First-principles data

formula, symmetry, functional, result
In2Al3P4As, R3m, PET-OMat-S+D3(BJ) (machine-learned potential), "volume of the unit cell (hexagonal axes, 30 atoms) 682.5 Å³; volume per atom 22.75 Å³"
Cr2Ta2C3, C2/m, DFT (PBEsol), unit cell volume 149.1 Å³; number of formula units Z 2